film of cubic MgSe2(110) on trigonal PtS2(0001) | r²SCAN+rVV10 with HSE06 band edges | valence offset (film less substrate): -0.28 eV | conduction offset (film less substrate): 1.18 eV
Au2Sr6P (Pnnm) | r²SCAN | field gradient Vzz (P): -0.35 ×10²¹ V/m² | field gradient's asymmetry (P): 0.64
Al7NiRh2Ru4 (C2/m) | r²SCAN | density of states within about 0.4 eV of the Fermi level: 0.286 states/eV per atom
Ir2VYSb2 (Pmn21) | r²SCAN | energy above hull: 56 meV/atom | cohesive energy: 5.45 eV/atom | density: 10.22 g/cm³ | formation energy with spin-orbit coupling: -0.748 eV/atom